CuBe3GaO5 (space group R3m)
functional: DFT-r2SCAN
unit cell volume (hexagonal axes): 251.7 Å³
number of formula units Z: 3
volume per atom: 8.390 Å³

barium iridium oxide BaIr2O6 (space group P-31m, trigonal)
functional: DFT-PBEsol
cell volume V: 134.1 Å³
number of atoms in the cell: 9
volume per atom: 14.90 Å³

Cs2PdF6 (space group Fm-3m)
functional: DFT-r2SCAN
unit cell volume: 725.4 Å³
number of atoms in the cell: 36
volume per atom: 20.15 Å³

lithium cobalt manganese oxide Li3CoMnO5 (space group C2/m, monoclinic)
functional: r2SCAN+U
conventional cell volume (Z = 4): 324.4 Å³

lithium calcium yttrium sulfide Li2CaY3S6 (space group C2/m, monoclinic)
functional: DFT-r2SCAN
unit-cell volume (Z = 2): 504.7 Å³

AuCsSiS3 (space group C2/m, monoclinic)
functional: r2SCAN+rVV10
unit cell volume: 671.3 Å³
number of atoms in the cell: 24

InSeF (space group R3m, rhombohedral)
functional: r2SCAN+rVV10
conventional cell volume (hexagonal axes, Z = 3): 169.7 Å³

tungsten niobium sulfide W3NbS8 (space group P-6m2, hexagonal)
functional: PBE+D3(BJ)
unit cell volume: 211.8 Å³
number of formula units Z: 1

Zn3Cd2S2Se3 (space group Imm2, orthorhombic)
functional: r2SCAN+D4
unit cell volume: 467.7 Å³
number of atoms in the cell: 20
volume per atom: 23.39 Å³

Ge3Si2C (space group Imm2, orthorhombic)
functional: PET-MAD-S 1.6 (machine-learned potential)
unit cell volume (Z = 2): 211.1 Å³
volume per atom: 17.60 Å³

Ba2GeTcO6 (space group Cmmm, orthorhombic)
functional: r2SCAN+rVV10
volume of the unit cell (40 atoms): 498.4 Å³
volume per atom: 12.46 Å³

Pt2GeSi (space group Pmn21)
functional: PET-OMat-S (machine-learned potential)
conventional cell volume: 128.5 Å³
number of formula units Z: 2

ilmenite cadmium metastannate (space group R-3, rhombohedral)
functional: DFT-r2SCAN
unit cell volume (hexagonal axes): 390.1 Å³
number of atoms in the cell: 30

CdPo (space group F-43m)
functional: DFT-r2SCAN
unit cell volume (8 atoms): 307.8 Å³

ZnSnO2F2 (space group Pmmm)
functional: DFT-r2SCAN
cell volume: 143.0 Å³
number of atoms in the cell: 12

nickel zinc gallium nitride Ni4ZnGaN2 (space group P-6m2, hexagonal)
functional: DFT-r2SCAN
unit-cell volume: 83.85 Å³
number of formula units Z: 1
volume per atom: 10.48 Å³

Pd2In3 intermetallic (space group P-3m1, trigonal)
functional: DFT-r2SCAN
cell volume V: 100.3 Å³
number of atoms in the cell: 5

MoO3·H2O (space group P21)
functional: r2SCAN+D4
volume of the unit cell: 145.0 Å³
number of formula units Z: 2

Cu5Zn2Al (space group I4/mmm)
functional: DFT-r2SCAN
volume of the conventional unit cell: 196.1 Å³
number of formula units Z: 2
volume per atom: 12.25 Å³

ZnCdSeTe (space group R3m, rhombohedral)
functional: DFT-r2SCAN
unit cell volume (hexagonal axes): 344.8 Å³
number of formula units Z: 3

ordered Mg0.25Cd0.75S (space group R3m, rhombohedral)
functional: DFT-HSE06
volume of the unit cell (hexagonal axes): 595.2 Å³
number of atoms in the cell: 24

potassium beryllium chloride K2BeCl4 (space group I-42m, tetragonal)
functional: r2SCAN+rVV10
unit-cell volume: 368.2 Å³
number of formula units Z: 2
volume per atom: 26.30 Å³

lanthanum ruthenium arsenide LaRu2As2 (space group I4/mmm, tetragonal)
functional: PET-OMAD-S (machine-learned potential)
conventional cell volume: 183.1 Å³
number of atoms in the cell: 10

manganese cobalt telluride MnCoTe (space group F-43m, cubic)
functional: revTPSS
volume of the conventional unit cell: 192.6 Å³
number of atoms in the cell: 12